| formula | symmetry | functional | volume [A^3/atom] |
|---|---|---|---|
| Sc2Zr3Sn4 | P21/c | r2SCAN | 23.4 |
| Cr6RuIr5 | Immm | r2SCAN | 13.6 |